Sc2GaAlO6 [R3] by TPSS -> cell volume V (hexagonal axes, 30 atoms) 311.4 Å³
InSb3SeTe5 [R3m] by rVV10 -> volume of the conventional unit cell (hexagonal axes, Z = 3) 980.3 Å³
K2LiNi3O8 [R-3m] by r²SCAN+U -> cell volume V (hexagonal axes) 510.3 Å³, number of atoms in the cell 42
Ca2TiPt3Si4 [P-4m2] by r2SCAN -> cell volume V 177.5 Å³, number of formula units Z 1
tungsten triselenide [P1] by r²SCAN+rVV10 -> volume of the unit cell (Z = 18) 1630 Å³
HgZnPb2Bi4 [I-4] by HSE06 -> unit cell volume 607.7 Å³, number of atoms in the cell 16
In3PAsSb [P3m1] by PET-MAD-S 1.6 (machine-learned potential) -> volume of the conventional unit cell (6 atoms) 177.1 Å³, volume per atom 29.52 Å³
zinc-blende gallium monophosphide [F-43m] by PBEsol -> volume of the unit cell 160.7 Å³, number of formula units Z 4